We ran MS-PBEl on ordered Ba0.5Ca0.5N2 (C2) (-2% equibiaxial strain in (001)) and found that its calculated band gap is 0.00 eV.

When CoRh4Pt (P4/mmm) is calculated with r2SCAN, the size of the spin moment per cobalt atom with spin-orbit interaction included is 2.21 Bohr magnetons and the net spin moment μ_S from a spin-orbit calculation is 3.19 μB per formula unit.

We ran r2SCAN+U on Ba3Ta2VO9 (P-3m1) and found that its minimum Ta–O interatomic distance is 1.93 angstrom, its minimum V–O interatomic distance is 2.13 angstrom and its minimum Ba–O interatomic distance is 2.88 angstrom.

We ran HISS on NaTaS3 (Pnma) (at a pressure of 3 GPa) and found that its mean atomic volume is 19.6 Å³/atom.